SevenNet-l3i5 (machine-learned potential) run on cubic ordered Al0.75Ga0.25Sb (No. 215) finished: volume of the unit cell = 240.9 Å³, number of atoms in the cell = 8
GGA-PBE run on rhombohedral Ga1 In1 N4 Sc2 (No. 160) finished: volume of the unit cell (hexagonal axes, 24 atoms) = 343.0 Å³
HSE run on triclinic Hf1 Mn1 Ti4 (No. 2) finished: volume of the unit cell = 99.80 Å³, number of formula units Z = 1
GGA-PBE run on ilmenite-type zinc metagermanate (No. 148) finished: volume of the unit cell (hexagonal axes, 30 atoms) = 310.4 Å³
GGA-PBE run on orthorhombic Ge3 Ni1 Y1 (No. 65) finished: volume of the unit cell = 366.2 Å³, number of formula units Z = 4
HSE run on Ag4Ni4Bi (I4/mmm) (remark: doubtful) finished: volume of the unit cell (18 atoms) = 299.7 Å³
r²SCAN run on monoclinic Ca2 Cu1 S4 Y1 (No. 12) finished: volume of the unit cell = 694.7 Å³, number of formula units Z = 4, volume per atom = 21.71 Å³
GGA-PBEsol run on orthorhombic Au1 Sn1 Ti1 Zn1 (No. 47) finished: volume of the unit cell (4 atoms) = 68.25 Å³
HSE run on CrVO4-type iron(III) vanadate finished: volume of the unit cell = 286.3 Å³, number of atoms in the cell = 24
r²SCAN+rVV10 run on hexagonal Al3 Ni1 Y3 Zn2 (No. 189) finished: volume of the unit cell = 173.9 Å³, number of formula units Z = 1
r²SCAN run on monoclinic Co5 Nb6 Rh1 (No. 12) finished: volume of the unit cell (24 atoms) = 341.1 Å³, volume per atom = 14.21 Å³
GGA-PBEsol run on VSi2 (I4/mmm) finished: volume of the unit cell (Z = 2) = 75.12 Å³, volume per atom = 12.52 Å³
PET-MAD-S 1.6 (machine-learned potential) run on SnGeSi4 (P3m1) finished: volume of the unit cell (6 atoms) = 137.0 Å³, volume per atom = 22.83 Å³
EAM (force field) run on A15 Zr3Au (No. 223) finished: volume of the unit cell (Z = 2) = 183.9 Å³
GGA-PBE run on tetragonal C1 Hf1 N1 Nb1 (No. 123) finished: volume of the unit cell = 46.15 Å³, number of formula units Z = 1
r²SCAN+rVV10 run on orthorhombic Cu5 S4 Sb1 (No. 36) finished: volume of the unit cell (Z = 4) = 696.8 Å³, volume per atom = 17.42 Å³
r²SCAN+rVV10 run on rhombohedral S1 Te1 Zr1 (No. 160) finished: volume of the unit cell (hexagonal axes, 9 atoms) = 247.6 Å³
r²SCAN run on monoclinic C3 Fe1 Hf4 P2 (No. 11) finished: volume of the unit cell (Z = 2) = 269.4 Å³
PET-OMat-S (machine-learned potential) run on triclinic In1 N4 Sc2 Y1 (No. 1) finished: volume of the unit cell = 203.8 Å³, number of formula units Z = 2
GGA-PBE run on ScBH (R-3m) finished: volume of the unit cell (hexagonal axes) = 169.9 Å³, number of atoms in the cell = 18
r²SCAN run on tetragonal Cd1 Nd1 Sn1 (No. 139) finished: volume of the unit cell (12 atoms) = 324.6 Å³, volume per atom = 27.05 Å³
HSE run on orthorhombic Mg1 N1 O1 Sc1 (No. 51) finished: volume of the unit cell = 98.73 Å³, number of formula units Z = 2
r²SCAN run on HfIr5Al4 (P4/mmm) finished: volume of the unit cell = 141.6 Å³, number of atoms in the cell = 10
GGA-PBEsol run on tetragonal Au5 Pd1 (No. 123) finished: volume of the unit cell (Z = 1) = 99.40 Å³